First-principles data

Crystal & Symmetry & Functional & Bulk modulus B [GPa] \\
\hline
Li2FeMoO4 & I-4m2 & r²SCAN+U & 131 \\
Al$_{5}$Au$_{2}$Sr & Immm, #71 & r²SCAN & 89 \\